First-principles data

Formula & Space group & System & Method & Remark & Formation energy per atom [eV atom⁻¹] & experiment \\
\hline
monoclinic HfPtS₃Se & Cm, #8 & - & RPA@r2SCAN & - & -1.14 & - \\
ZnFe2(SO4)4·14H2O & P-1 & - & r2SCAN+U+rVV10 & - & -1.28 & - \\
hexagonal W₂Ir₃Co₃ & P6̄m2, #187 & - & PBEsol & - & -0.23 & - \\
cubic CoCuGa₂ & Fm3̄m, #225 & - & r2SCAN & - & -0.04 & - \\
trigonal Rb₂ZrF₆ (rubidium hexafluorozirconate) & P3̄m1, #164 & - & optB86b-vdW & - & -3.56 & - \\
rhombohedral Nb₂Os₃Sn₂ & R3m, #160 & - & PBEsol & - & -0.08 & - \\
Dy2O3 & Pbcn & - & r2SCAN & - & -3.85 & Dy2O3 (Ia-3): formation enthalpy -1860 kJ/mol \\
trigonal AcSc(PO₄)₂ & P3̄m1, #164 & - & r2SCAN & - & -3.21 & - \\
rhombohedral NaInSeTe & R3m, #160 & - & PET-OMat-S (machine-learned potential) & - & -0.65 & - \\
Ni3Pd & Imm2 & - & PBEsol & - & 0.08 & - \\
tetragonal VCrNi₈ & P4/m, #83 & - & HSE06 & - & 0.21 & - \\
As₂S₂.₂₅O₀.₇₅ & P2₁/c, #14 & random solid solution & r2SCAN+rVV10 & The cell didn't keep the structure that is given, since its atoms lie 0.36 Å (rms) from their sites, so its values are those of a distorted form & -0.39 & - \\